First-principles data

When SrMg4In15 [P4/mmm] is calculated with r2SCAN meta-GGA, the ρ × λ (worst axis) is 16.1 ×10⁻¹⁶ Ω m².
We ran r2SCAN meta-GGA on HfPd8Zn2 [C2/m] and found that its ρ × λ (worst axis) is 21.4 ×10⁻¹⁶ Ω m².
When La8In2Al [C2/m] is calculated with r2SCAN meta-GGA, the ρ × λ (worst axis) is 32.7 ×10⁻¹⁶ Ω m² and the degree of spin polarization of the current is 1 %.
When FeRh2Al8 [Immm] is calculated with r2SCAN meta-GGA, the ρ × λ (worst axis) is 45.2 ×10⁻¹⁶ Ω m².
When Pb2CdPtO6 [Cmmm] is calculated with r2SCAN meta-GGA, the ρ × λ (worst axis) is 183 ×10⁻¹⁶ Ω m² and the degree of spin polarization of the current is -40 %.
We ran r2SCAN meta-GGA on CaRh6In5 [Cmmm] and found that its ρ × λ (worst axis) is 28.5 ×10⁻¹⁶ Ω m².
When LuPa2O6 [Immm] is calculated with r2SCAN meta-GGA, the ρ × λ (worst axis) is 94.7 ×10⁻¹⁶ Ω m² and the degree of spin polarization of the current is 100 %.
When LaPtCuSn2 [I-4m2] is calculated with r2SCAN meta-GGA, the ρ × λ (worst axis) is 17.2 ×10⁻¹⁶ Ω m².
We ran r2SCAN meta-GGA on LaCo2Ga2B [P4/mmm] and found that its ρ × λ (worst axis) is 30.4 ×10⁻¹⁶ Ω m² and its degree of spin polarization of the current is 76 %.
When TiCrSb [Pnma] is calculated with r2SCAN meta-GGA, the ρ × λ (worst axis) is 199 ×10⁻¹⁶ Ω m².
We ran r2SCAN meta-GGA on Sc2Ni4GaSi3 [P-4m2] and found that its ρ × λ (worst axis) is 17.0 ×10⁻¹⁶ Ω m².
When Zr2VB6 [P6/mmm] is calculated with r2SCAN meta-GGA, the ρ × λ (worst axis) is 22.2 ×10⁻¹⁶ Ω m².
We ran r2SCAN meta-GGA on Sr2PdPtIn4 [Amm2] and found that its ρ × λ (worst axis) is 24.3 ×10⁻¹⁶ Ω m².
When Ba12Pt5In [C2/m] is calculated with r²SCAN+rVV10, the ρ × λ (worst axis) is 65.9 ×10⁻¹⁶ Ω m².
We ran r2SCAN meta-GGA on V3Ru2Pt3 [Immm] and found that its ρ × λ (worst axis) is 29.5 ×10⁻¹⁶ Ω m².
When Eu3GdAl8 [R3m] is calculated with r2SCAN meta-GGA, the ρ × λ (worst axis) is 48.3 ×10⁻¹⁶ Ω m².
We ran r2SCAN meta-GGA on TaV2AuN [P4/mmm] and found that its ρ × λ (worst axis) is 20.9 ×10⁻¹⁶ Ω m².
We ran r2SCAN meta-GGA on Mn3CoAs2 [P-4m2] and found that its ρ × λ (worst axis) is 222 ×10⁻¹⁶ Ω m².
We ran r2SCAN meta-GGA on TiMn4Ga [C2/m] and found that its ρ × λ (worst axis) is 26.5 ×10⁻¹⁶ Ω m².
We ran r2SCAN meta-GGA on Mg5Pd4Ag [P4/mmm] and found that its ρ × λ (worst axis) is 13.1 ×10⁻¹⁶ Ω m².
We ran r2SCAN meta-GGA on Re3Pd [P63/mmc] and found that its ρ × λ (worst axis) is 18.0 ×10⁻¹⁶ Ω m².
We ran r2SCAN meta-GGA on Mg5Rh6Si [Cmmm] and found that its ρ × λ (worst axis) is 12.5 ×10⁻¹⁶ Ω m².
We ran r2SCAN meta-GGA on VMn4Co10Ga5 [R-3m] and found that its ρ × λ (worst axis) is 990 ×10⁻¹⁶ Ω m².
When Hf4GaC2As [P-6m2] is calculated with r2SCAN meta-GGA, the ρ × λ (worst axis) is 51.8 ×10⁻¹⁶ Ω m².
When Y5Ni19 [R-3m] is calculated with r2SCAN meta-GGA, the ρ × λ (worst axis) is 22.3 ×10⁻¹⁶ Ω m² and the degree of spin polarization of the current is 12 %.
When V3CS3 [P21/m] is calculated with r2SCAN meta-GGA, the ρ × λ (worst axis) is 428 ×10⁻¹⁶ Ω m².
When Sr4AgSn3 [Pmm2] is calculated with r2SCAN meta-GGA, the ρ × λ (worst axis) is 176 ×10⁻¹⁶ Ω m² and the degree of spin polarization of the current is -13 %.
We ran r2SCAN meta-GGA on Ni2HfSb [P63/mmc] and found that its ρ × λ (worst axis) is 32.0 ×10⁻¹⁶ Ω m².
We ran r2SCAN meta-GGA on Sc2AgZn2 [P4/mbm] and found that its ρ × λ (worst axis) is 20.5 ×10⁻¹⁶ Ω m².
When Sr6Au2S [Pnnm] is calculated with r2SCAN meta-GGA, the ρ × λ (worst axis) is 54.1 ×10⁻¹⁶ Ω m².
When Ca3Pd8Cu [R3m] is calculated with r2SCAN meta-GGA, the ρ × λ (worst axis) is 19.8 ×10⁻¹⁶ Ω m².
We ran r2SCAN meta-GGA on CaPd5In2 [I4/mmm] and found that its ρ × λ (worst axis) is 14.4 ×10⁻¹⁶ Ω m².